Calculated properties

1. monoclinic AlNi2P (P21/c): PBEsol+DMFT electronic heat capacity coefficient 3.184 mJ/(mol K²)
2. tetragonal Al2MgTe4 (I-42m): r2SCAN+rVV10 constant-volume heat capacity at 50 K 66.5 J/(mol K), constant-volume heat capacity at 100 K 109.9 J/(mol K), constant-volume heat capacity at 200 K 149.8 J/(mol K), constant-volume heat capacity at 298 K 162.4 J/(mol K), constant-volume heat capacity at 600 K 171.5 J/(mol K), constant-volume heat capacity at 1000 K 173.6 J/(mol K)
3. TiV2C2 (Immm): r2SCAN+DMFT at 600 K with a fixed double counting DMFT magnetic-ion character of the band-edge states (lesser of the two edge values, 0 if there is no gap or a broad band defines it) 0.00 %, electronic heat capacity coefficient by DMFT 4.65 mJ/(mol K²)
4. Ti4SnC2Se (P-6m2), at 20 GPa: PBEsol+DMFT electronic heat capacity coefficient 7.680 mJ/(mol K²)